{"compound": "C4H6B12Cs2I12N2", "space_group": "C2/m", "method": "r²SCAN+rVV10", "unit cell volume [Å³]": 1765, "number of formula units Z": 2}
{"compound": "BiRhI₆", "space_group": "C2", "method": "r²SCAN+D3(BJ)", "unit cell volume (Z = 2) [Å³]": 620.9, "volume per atom [Å³]": 38.81}
{"compound": "BiInSe₂", "space_group": "C2/m", "method": "r²SCAN+rVV10", "unit-cell volume (Z = 4) [Å³]": 482.2, "volume per atom [Å³]": 30.14}
{"compound": "Zr2GaN", "space_group": "P63/mmc", "method": "PET-OMAD-S (machine-learned potential)", "unit cell volume (Z = 2) [Å³]": 125.9}